DFT results

crystal & space group & theory & result \\
\hline
Ca2MgTeO6 & C2/m & HSE06 hybrid DFT & unit cell volume (Z = 2) 234.0 Å³ \\
Ir₂KSi₂ & I4/mmm & r2SCAN meta-GGA & unit cell volume 185.2 Å³; number of atoms in the cell 10; volume per atom 18.52 Å³ \\
Cl₄Cs₂I₂Sn & I4/mmm & OFR2 & unit cell volume 619.5 Å³; number of atoms in the cell 18; volume per atom 34.41 Å³ \\
CuAu-ordered InGaSb2 & P-4m2 & DFT-LDA & unit cell volume 121.8 Å³; number of atoms in the cell 4 \\
Ba₂GaPd₄Sn & Pnnm & r2SCAN+rVV10 & unit cell volume (Z = 2) 390.6 Å³; volume per atom 24.41 Å³ \\
CaF₆Ga₂ & P2₁/c & r2SCAN meta-GGA & unit cell volume (Z = 2) 386.3 Å³ \\
NbS₄Te & C2/m & r2SCAN+D3(BJ) & unit cell volume 267.4 Å³; number of formula units Z 2 \\
AsRhSr & P6₃/mmc & PET-OMat-S (machine-learned potential) & unit cell volume (6 atoms) 142.8 Å³ \\